Zr5B3 in P-3m1 | r2SCAN meta-GGA | magnetic moment 0.00 μB per formula unit
Ni5Mn in P4/mmm | r2SCAN meta-GGA | total magnetic moment per formula unit 0.13 μB
InRuO3 in P63 | r2SCAN meta-GGA (remark: the magnetic order is undecided) | total spin moment 0.33 μB/formula unit
MgMnSi in P4/nmm | DFT-LDA (remark: other calculations of this phase find no net moment) | magnetic moment 1.68 μB/formula unit
Ga4As2S3 in Cmc2_1 | r2SCAN+rVV10 | total moment μ_tot 0.00 μB per formula unit
NbCa2O4 in Pbca | r2SCANh | net moment per formula unit 0.00 μB
HgCsHF6 in Cm | r2SCAN meta-GGA | magnetic moment 0.00 μB per formula unit
ZnCa2Ge2 in C2/m | r2SCAN meta-GGA | magnetic moment 0.00 μB per formula unit
Li2LaMg in Fm-3m | r2SCAN meta-GGA | net moment per formula unit 0.00 μB
CoGeF4 in C2/c | r2SCAN meta-GGA (remark: another spin order may be lower) | net magnetic moment 3.0 μB/formula unit
G-phase Al12Mn | r2SCAN meta-GGA | magnetic moment 0.00 μB per formula unit
tetragonal FeTe in P4/nmm | PBE+D2 (remark: other calculations of this phase find no net moment) | magnetic moment 2.15 μB/formula unit
Cu2Te3 in C2/m | r2SCAN+rVV10 | total magnetic moment 0.00 μB per formula unit
Al2BaO4 in R-3 | r2SCAN meta-GGA | net magnetic moment 0.00 μB per formula unit
Fe3NiP2 in Pmc21 | r2SCAN meta-GGA (remark: the magnetic order is undecided) | magnetic moment per formula unit 4.09 μB
Al2BeSe4 in I-4 | r2SCAN+rVV10 | total spin moment per formula unit 0.00 μB
InFe3Mg2 in R-3m | r2SCAN meta-GGA (remark: another spin order may be lower) | net magnetic moment 7.82 μB per formula unit
Cu6Ni4RuCo in Cm | r2SCAN meta-GGA (remark: doubtful; another spin order may be lower) | magnetic moment 4.73 μB per formula unit
Ni16V6Si7 G-phase | r2SCAN meta-GGA | total moment μ_tot 3.50 μB per formula unit
NiMg3O4 in Cmmm | DFT (PBEsol) (remark: other calculations of this phase find no net moment) | total spin moment 2.0 μB/formula unit
RhCo2Ni in Pmm2 | DFT-LDA (remark: another spin order may be lower) | net moment per formula unit 4.68 μB
Co5Fe2Si in Pbam | r2SCAN meta-GGA | total spin moment 13.16 μB per formula unit
Ni17O16 in R3m | r2SCAN meta-GGA | magnetic moment 0.00 μB per formula unit
P2O3 in Fdd2 | HSE06 hybrid DFT | total magnetic moment per formula unit 0.00 μB